Simulation summary

| formula | symmetry | theory | result |
|---|---|---|---|
| Sr2Pd3AgIn4 | P-4m2 | r2SCAN meta-GGA | unit cell volume 239.6 Å³; number of formula units Z 1 |
| Zr₃Mo | Immm, orthorhombic | EAM (force field) | volume of the unit cell (8 atoms) 165.7 Å³ |
| MnMoO₄ | I4₁/a, tetragonal | r²SCAN+U+rVV10 | unit cell volume (Z = 4) 271.0 Å³ |
| Ag₃NbS₄ | I4̄3m, cubic | DFT (PBEsol) | volume of the unit cell (Z = 2) 290.7 Å³ |
| Gd₂O₂(CN₂) | P3̄m1, trigonal | r2SCAN meta-GGA | cell volume V (Z = 1) 101.7 Å³ |
| NbW2Ir3 | P4/mmm | vdW-DF3-opt2 | unit cell volume 91.31 Å³; number of atoms in the cell 6 |
| Ga₃PAs₂ | P3m1, trigonal | GFN1-xTB (tight binding) | unit-cell volume 140.9 Å³; number of formula units Z 1 |
| Rb3NbSe4 | I-42m | DFT (PBE) | cell volume V (16 atoms) 750.0 Å³; volume per atom 46.88 Å³ |